Crystal & Space group & Method & Remark & Result \\
\hline
thallium silver telluride (TlAgTe) & Pnma, orthorhombic & DFT (r2SCAN) & - & mass per unit volume 8.55 g/cm3; energy relative to competing phases -12 meV atom⁻¹; E$_{coh}$ 2.67 eV/atom \\
melt-quenched amorphous Y$_{0.55}$Zr$_{0.25}$Al$_{0.2}$O$_{1.625}$ & - & r2SCAN+rVV10 & a learned potential made the glass & mass density ρ$_{m}$ 4.930 g/cm3; Young modulus 129.068 GPa; mean number of nearest neighbours around a cation 6.022; mean nearest-neighbour bond distance 2.183 angstrom; ΔE$_{f}$ -3.678 eV/atom \\
intermetallic TaIrCoCu & F$\bar{4}$3m, cubic & DFT (PBEsol) & - & mass per unit volume 15.36 g/cm3; average distance from each atom to its closest neighbor 2.591 angstrom; unit cell dimension a 5.984 angstrom; average Ta-site bond length (8 nearest neighbors) 2.591 angstrom \\
intermetallic Co$_{3}$PdPt$_{2}$ & P6$_{3}$/mcm, hexagonal & DFT (r2SCAN) & - & mass per unit volume 13.96 g/cm3; energy relative to competing phases 119 meV atom⁻¹; E$_{coh}$ 4.94 eV/atom; density of states at the Fermi level 0.93 per eV per atom \\
melt-quenched amorphous Ti$_{0.91}$Si$_{0.09}$O$_{2}$ & - & r2SCAN+rVV10 & a learned potential made the glass & dens. 3.77 g/cm3 \\
palladium telluride (Pd$_{6}$Te) & R$\bar{3}$m, rhombohedral & DFT (r2SCAN) & - & mass per unit volume 11.43 g/cm3; energy relative to competing phases 43 meV atom⁻¹; E$_{coh}$ 3.97 eV/atom; density of states at the Fermi level 0.67 per eV per atom \\
GaSb$_{4}$F$_{13}$ & I$\bar{4}$, tetragonal & DFT (r2SCAN) & - & mass per unit volume 4.61 g/cm3 \\
HfTa$_{3}$C$_{3}$Si & R3m, rhombohedral & DFT (r2SCAN) & - & mass per unit volume 12.65 g/cm3; average distance from each atom to its closest neighbor 2.274 angstrom; unit cell dimension a 3.159 angstrom; unit-cell edge length c 35.79 angstrom; average Hf-site bond length (6 nearest neighbors) 2.293 angstrom \\